Within r²SCAN, CuRhNb (I4mm) is found to have a mean Bader effective charge Q_B of Nb of 1.29 e, a mean Bader effective charge Q_B of Rh of -0.95 e and a mean Bader effective charge Q_B of Cu of -0.35 e.
In2Sr4CaBaO2 (I4/mmm) was studied in HSE, where its mean atomic volume equals 28.2 A^3/atom.
Within r²SCAN, InBO3 (Pnma) is found to have an effective electron mass in the b direction of 0.39 m0, a conduction-band effective mass along c of 0.43 m0 and an effective mass of electrons along the crystallographic a axis of 0.54 m0.
Within r²SCAN+rVV10, RbLaCl4 (Pnma) is found to have an energy above hull (E_hull) of 0.0 meV per atom, a cohesive energy E_c of 4.43 eV atom⁻¹ and a mass per unit volume of 3.71 g/cc.